Values from experiment

compound	volume of the unit cell (lab-measured) [Å³]
TlTb3C (cubic antiperovskite, Pm-3m, Z = 1)	118.6